Simulation summary

Mn(N2H5)2(SO4)2 [P-1] was studied in r²SCAN+U+rVV10, where its Mn phonon band center equals 180 1/cm, its N phonon band center equals 693 1/cm, its H phonon band center equals 1802 1/cm, its S phonon band center equals 674 1/cm and its O phonon band center equals 492 1/cm.
Within DFT (r2SCAN), Zr2Cu2In [P42/mnm] is found to have a Zr phonon band center of 153 1/cm, a Cu phonon band center of 163 1/cm and an In phonon band center of 116 1/cm.
AsP3 [Cm] was studied in r²SCAN+rVV10, where its As phonon band center equals 163 1/cm and its P phonon band center equals 283 1/cm.
Within DFT (r2SCAN), DyAsSe [Pnma] is found to have a Dy phonon band center of 108 1/cm, an As phonon band center of 145 1/cm and a Se phonon band center of 155 1/cm.
W2SeS3 [P-6m2] was studied in r²SCAN+rVV10, where its W phonon band center equals 174 1/cm, its Se phonon band center equals 209 1/cm and its S phonon band center equals 334 1/cm.
CrRh3 [Pm-3m] was studied in DFT (r2SCAN), where its Cr phonon band center equals 205 1/cm and its Rh phonon band center equals 170 1/cm.
Within r²SCAN+rVV10, CdC2H3PO3·H2O [Pmn21] is found to have a Cd phonon band center of 121 1/cm, a H phonon band center of 1636 1/cm, a C phonon band center of 744 1/cm, a P phonon band center of 602 1/cm and an O phonon band center of 456 1/cm.
Cs2K2TeO5 [P42/mnm] was studied in DFT (r2SCAN), where its Cs phonon band center equals 63 1/cm, its K phonon band center equals 148 1/cm, its Te phonon band center equals 233 1/cm and its O phonon band center equals 374 1/cm.
Within DFT (r2SCAN), L12 Mn3Ir [Pm-3m] is found to have a Mn phonon band center of 203 1/cm and an Ir phonon band center of 115 1/cm.
Within DFT (r2SCAN), PdB2O4 [I-42d] is found to have a Pd phonon band center of 209 1/cm, a B phonon band center of 846 1/cm and an O phonon band center of 618 1/cm.
Within DFT (r2SCAN), ScNiAl2 [Cmcm] is found to have a Sc phonon band center of 196 1/cm, a Ni phonon band center of 192 1/cm and an Al phonon band center of 280 1/cm.
Cu9SbAs2S12 [I-42m] was studied in DFT (r2SCAN), where its Cu phonon band center equals 119 1/cm, its Sb phonon band center equals 142 1/cm, its As phonon band center equals 188 1/cm and its S phonon band center equals 254 1/cm.
Within r²SCAN+rVV10, VW4Se10 [R3m] is found to have a phonon band centre of 191 1/cm, a θD (from mean phonon frequency) of 366 K, a width of the largest phonon bandgap of 0 1/cm, an energy of zero-point lattice vibrations of 35.4 meV/atom and a constant-volume specific heat (Cv, 298 K) of 0.219 kJ/(kg K).
ErMoO4F [P21/c] was studied in DFT (r2SCAN), where its Er phonon band center equals 133 1/cm, its Mo phonon band center equals 300 1/cm, its O phonon band center equals 452 1/cm and its F phonon band center equals 292 1/cm.
Within DFT (r2SCAN), ZnAlBS4 [I-4] is found to have a Zn phonon band center of 150 1/cm, an Al phonon band center of 334 1/cm, a B phonon band center of 586 1/cm and a S phonon band center of 287 1/cm.
ordered ZnSe0.8S0.2 [R3m] was studied in DFT (r2SCAN), where its Zn phonon band center equals 147 1/cm, its Se phonon band center equals 164 1/cm and its S phonon band center equals 256 1/cm.
Ba2CuGe2O7 [P-421m] was studied in DFT (r2SCAN), where its Ba phonon band center equals 96 1/cm, its Cu phonon band center equals 175 1/cm, its Ge phonon band center equals 292 1/cm and its O phonon band center equals 420 1/cm.
Within r²SCAN+rVV10, SrCaZnSbP [Cmc21] is found to have a Sr phonon band center of 113 1/cm, a Ca phonon band center of 149 1/cm, a Zn phonon band center of 143 1/cm, a Sb phonon band center of 107 1/cm and a P phonon band center of 231 1/cm.
Within r²SCAN+rVV10, KHo2CuSe4 [Cmcm] is found to have a K phonon band center of 126 1/cm, a Ho phonon band center of 101 1/cm, a Cu phonon band center of 121 1/cm and a Se phonon band center of 144 1/cm.
β-NaFeO2-type LiInS2 was studied in DFT (r2SCAN), where its Li phonon band center equals 327 1/cm, its In phonon band center equals 126 1/cm and its S phonon band center equals 236 1/cm.
Within DFT (r2SCAN), Ge(TeO3)2 [P21/c] is found to have a Ge phonon band center of 279 1/cm, a Te phonon band center of 181 1/cm and an O phonon band center of 467 1/cm.
Within DFT (r2SCAN), Mg4P6N12Te [I-43m] is found to have a Mg phonon band center of 302 1/cm, a P phonon band center of 589 1/cm, a N phonon band center of 667 1/cm and a Te phonon band center of 106 1/cm.
dolomite (CaMg(CO3)2) was studied in DFT (r2SCAN), where its Ca phonon band center equals 207 1/cm, its Mg phonon band center equals 317 1/cm, its C phonon band center equals 1025 1/cm and its O phonon band center equals 524 1/cm.
Al(OH)2At·2H2O [C2/c] was studied in r²SCAN+rVV10, where its Al phonon band center equals 427 1/cm, its O phonon band center equals 463 1/cm, its H phonon band center equals 1605 1/cm and its At phonon band center equals 45 1/cm.
Within r²SCAN+U, MgFe3Cr8O16 [P-4m2] is found to have a Mg phonon band center of 348 1/cm, a Fe phonon band center of 191 1/cm, a Cr phonon band center of 322 1/cm and an O phonon band center of 483 1/cm.